Calculated properties

AuAsSe (P21/c)
functional: r2SCAN+rVV10
layer electron affinity: 4.11 eV
layer thickness between outermost nuclei: 2.03 Å
layer spacing in the crystal: 4.10 Å
shortest contact between layers: 3.36 Å

bismuth sulfide Bi2S3 (No. 166)
functional: r2SCAN+rVV10
layer electron affinity: 5.24 eV
layer thickness between outermost nuclei: 6.61 Å
layer strain when freed: -0.3 %
layer spacing in the crystal: 9.36 Å
shortest contact between layers: 3.62 Å

iron palladium oxide FePd2O6 (No. 162)
functional: r2SCAN+rVV10
layer electron affinity: 6.83 eV
layer thickness between outermost nuclei: 2.03 Å
layer strain when freed: -0.3 %
layer spacing in the crystal: 4.24 Å
shortest contact between layers: 2.83 Å

BiS2 (C2/m)
functional: r2SCAN+rVV10
layer electron affinity: 4.11 eV
layer thickness between outermost nuclei: 3.09 Å
layer spacing in the crystal: 5.26 Å
shortest contact between layers: 3.25 Å